- orthorhombic PtMn5 (Cmmm, No. 65): r2SCAN magnetic moment 0.00 μB/formula unit
- rhombohedral LaAlO3 (R-3c): HSE06 total spin moment 0.00 μB per formula unit
- tetragonal Sn8Be7GeAs16 (I-4, No. 82): r2SCANh magnetic moment 0.00 μB per formula unit
- monoclinic Ag2Mn3Ir (Pm, No. 6): HSE06 (remark: another spin order may be lower) magnetic moment per formula unit 4.30 μB